Simulation summary

According to PBEsol, ordered BiIn₀.₅Ga₀.₅O₃ in No. 187 has a cell volume V of 143.5 Å³ and a number of atoms in the cell of 10.
At the vdW-DF3-opt2 level, FeOCl-type zirconium chloronitride shows a cell volume V (Z = 2) of 117.4 Å³ and a volume per atom of 19.57 Å³.